Simulation summary

Formula & Symmetry & Method & Result \\
\hline
Mg$_5$PdCu$_4$ & P4/mmm & PET-OMat-S (machine-learned potential) & cell volume V 156.7 Å³; number of atoms in the cell 10 \\
Y3Au2Ag & P4/mmm & hybrid DFT (HSE06) & cell volume V 141.5 Å³; number of atoms in the cell 6 \\
In$_4$Ga$_2$P$_3$As$_3$ & Cm & PET-MAD-S 1.6 (machine-learned potential) & cell volume V 602.3 Å³; number of formula units Z 2 \\
ScZrGa$_2$ & Pmmm & PET-OMat-S (machine-learned potential) & cell volume V (4 atoms) 75.55 Å³ \\
BaAuP & P6$_3$/mmc & DFT (LDA) & cell volume V (6 atoms) 146.6 Å³ \\
InAl$_2$N$_2$P & P3m1 & DFT (r2SCAN) & cell volume V 91.37 Å³; number of atoms in the cell 6 \\
ScSbSTe$_2$ & R3m & PBE+D3(BJ) & cell volume V (hexagonal axes) 407.5 Å³; number of formula units Z 3 \\
ZrTi$_2$PtSi$_4$ & Pm & DFT (r2SCAN) & cell volume V 128.5 Å³; number of atoms in the cell 8 \\
LuTi$_2$Se$_4$ & C2/m & DFT (r2SCAN) & cell volume V 311.4 Å³; number of atoms in the cell 14; volume per atom 22.24 Å³ \\
AgCu$_5$Zn$_4$ & P4/mmm & DFT (PBEsol) & cell volume V (Z = 1) 126.5 Å³ \\
Ca$_2$CoPaO$_6$ & R$\bar{3}$ & r2SCAN+U & cell volume V (hexagonal axes, Z = 3) 373.2 Å³ \\
MoZrS4 & Cmmm & PET-OMat-S (machine-learned potential) & cell volume V 254.2 Å³; number of formula units Z 2 \\